DFT results

## B$_2$GeMg$_2$Rh$_5$ in P4/mbm, No. 127
DFT (r2SCAN) results
EFG V$_{zz}$ (Mg): 0.73 ×10²¹ V/m²
magnesium electric field gradient (EFG) asymmetry parameter: 0.43
abs(C$_Q$) for Mg: 3.53 MHz
maximum magnesium nuclear quadrupole resonance (NQR) frequency: 1.03 MHz
EFG V$_{zz}$ (Ge): 10.0 ×10²¹ V/m²
germanium electric field gradient (EFG) asymmetry parameter: 0.00